DFT results

hexagonal HfNbCGa (P6<sub>3</sub>mc, hexagonal) | GGA-PBEsol | elastic constant C33 275.8 GPa | elastic constant C44 128.1 GPa | Poisson's ratio (Hill average) 0.234 | longitudinal speed of sound in a polycrystal 5.726 km/s | transverse speed of sound in a polycrystal 3.373 km/s | elastic Debye temperature 452.0 K
rhombohedral Ba<sub>3</sub>PtPd<sub>8</sub> (R-3m, rhombohedral) | r²SCAN | elastic constant C33 153.9 GPa | elastic constant C44 34.60 GPa | Poisson's ratio (Hill average) 0.362 | longitudinal speed of sound in a polycrystal 3.739 km/s | transverse speed of sound in a polycrystal 1.739 km/s | elastic Debye temperature 213.6 K
RuB2-type osmium diboride | revPBE+D3 | elastic constant C33 826 GPa | elastic constant C44 230 GPa | elastic constant C66 208 GPa
TaWNb2Si4P4 (I4mm) | r²SCAN | elastic constant C33 420.9 GPa | elastic constant C44 104.5 GPa | Poisson's ratio (Hill average) 0.227 | longitudinal speed of sound in a polycrystal 6.956 km/s | transverse speed of sound in a polycrystal 4.133 km/s | elastic Debye temperature 553.7 K